[r2SCAN with HSE06 band edges] MgSeO4 in Cmcm, Er on Mg's site: non-4f unpaired-electron count for net charge +1 = 0.00, non-4f unpaired-electron count for net charge 0 = 1, non-4f unpaired-electron count for net charge -1 = 0.00
[r2SCAN+rVV10 with HSE06 band edges] KLaS2 in R-3m, no. 166, Tb_La: non-4f unpaired-electron count for net charge +2 = 0.00, non-4f unpaired-electron count for net charge +1 = 1, non-4f unpaired-electron count for net charge 0 = 0.00